Simulation summary

spin-polarised G₀W₀@HSE06 (with r2SCAN+U's spin-orbit coupling added) predicts that pyrophanite (MnTiO₃) (start: HSE06) has an E_g (HSE06+G0W0+SOC) of 4.21 eV, an energy separation between spin-up and spin-down conduction band minima from one-shot GW on HSE06 with spin-orbit interaction of 0.00 eV and an energy of the lowest unoccupied d state above the CBM (G0W0 on HSE06, with SOC) of 0.00 eV.